Computed values

According to HSE06, AuTaO$_3$ (R$\bar{3}$c, #167) has a calculated band gap of 2.1 eV.

According to rev-vdW-DF2, Hf$_6$PtAl$_2$ (P$\bar{6}$2m, #189) (uniaxial strain ε = +0.8% along [1$\bar{1}$00]) has a calculated band gap of 0.0 eV.

According to r2SCAN+U, ScWO4 (Cmmm) has a calculated band gap of 1.8 eV.

At the HSEsol level, Cd$_7$Zn$_{24}$GaPTe$_{31}$ (R3m, #160) shows a calculated band gap of 1.9 eV.

At the B3LYP level, Ba$_3$GeS$_4$ (P4/mmm, #123) shows a calculated band gap of 2.5 eV.

At the PBEsol+DMFT level, Hf2VPt (P4/mmm) shows a calculated band gap of 0.0 eV.

According to HSE06, Sr(OH)F (Pmn2$_1$, #31) has a calculated band gap of 6.5 eV.

At the WC level, ZnInAsS (R3m, #160) (remark: doubtful: the gap is so narrow that the bands may be crossed or inverted) shows a calculated band gap of 0.0 eV.

At the r2SCAN+rVV10 level, Y$_4$CAs (C2/c, #15) shows a calculated band gap of 0.0 eV.

At the HSE06 level, farringtonite (Mg$_3$(PO$_4$)$_2$) shows a calculated band gap of 7.1 eV.

At the HSE06 level, a random alloy of Ni0.625Mg0.375WO4 (P2/c) shows a calculated band gap of 4.2 eV.

According to HSE06, Ba$_2$ZnP$_2$ (Cmc2$_1$, #36) has a calculated band gap of 0.7 eV.

According to HSE06, BaNiCl6 (R-3m) (at 4 GPa) has a calculated band gap of 0.8 eV.

At the DD-r2SCANH with spin-orbit coupling level, CuGaSiTe4 (I-4) shows a calculated band gap of 1.4 eV.

According to B3LYP+SOC, Cu$_6$SnWSe$_8$ (F$\bar{4}$3m, #216) has a calculated band gap of 1.3 eV.

At the HSE06 level, NiCo2MnNb2O9 (P-3) shows a calculated band gap of 2.9 eV.